When SrGaBi (space group Pnma) is calculated with r²SCAN+rVV10, the resistivity times mean free path along worst axis is 473 ×10⁻¹⁶ Ω m².

We ran r2SCAN on Pd₄YCaGe₂ (space group P6̄m2) and found that its resistivity times mean free path along worst axis is 18.6 ×10⁻¹⁶ Ω m².

When Sc₅SbTe₄ (space group I4/m) is calculated with r²SCAN+rVV10, the resistivity times mean free path along worst axis is 14.6 ×10⁻¹⁶ Ω m².

When Rh₂KSbAs (space group I4mm) is calculated with r2SCAN, the resistivity times mean free path along worst axis is 157 ×10⁻¹⁶ Ω m².

We ran r²SCAN+rVV10 on PdCa₆Sb₂ (space group P6̄2m) and found that its resistivity times mean free path along worst axis is 114 ×10⁻¹⁶ Ω m² and its spin polarisation of current is 2 %.

When AlScSi₂ (space group I4̄m2) is calculated with r2SCAN, the resistivity times mean free path along worst axis is 19.9 ×10⁻¹⁶ Ω m².

We ran r2SCAN on Nb₂CrTe₄ (space group C2/m) and found that its resistivity times mean free path along worst axis is 142 ×10⁻¹⁶ Ω m².

When NiCa₃Sb₃ (space group C2/m) is calculated with r²SCAN+rVV10, the resistivity times mean free path along worst axis is 57.5 ×10⁻¹⁶ Ω m².

When Ga₂RhNiCo₂Mn₂ (space group P4̄m2) is calculated with r2SCAN, the resistivity times mean free path along worst axis is 14.4 ×10⁻¹⁶ Ω m² and the spin polarisation of current is 71 %.

When Ca8MgAu2 (space group C2/m) is calculated with r2SCAN, the resistivity times mean free path along worst axis is 32.2 ×10⁻¹⁶ Ω m².

When Zr₂SiAs₃ (space group P4̄m2) is calculated with r2SCAN, the resistivity times mean free path along worst axis is 90.0 ×10⁻¹⁶ Ω m².

We ran r²SCAN+rVV10 on CrPt₂Se₆ (space group C2/m) and found that its resistivity times mean free path along worst axis is 54.6 ×10⁻¹⁶ Ω m² and its spin polarisation of current is 23 %.

When AcY₂S₄ (space group Cmcm) is calculated with r2SCAN, the resistivity times mean free path along worst axis is 99.4 ×10⁻¹⁶ Ω m².

When BaIrSn2Ge (space group I4mm) is calculated with r2SCAN, the resistivity times mean free path along worst axis is 29.9 ×10⁻¹⁶ Ω m².

When Ag₇Te₃S (space group Cm) is calculated with r2SCAN, the resistivity times mean free path along worst axis is 86.5 ×10⁻¹⁶ Ω m².

We ran r2SCAN on SnAg₅Ba₆ (space group Immm) and found that its resistivity times mean free path along worst axis is 32.9 ×10⁻¹⁶ Ω m².